First-principles data

- rhombohedral GeAs2Te4 (R-3m, No. 166): r2SCAN+D4 conventional cell volume (hexagonal axes) 580.4 Å³, number of formula units Z 3, volume per atom 27.64 Å³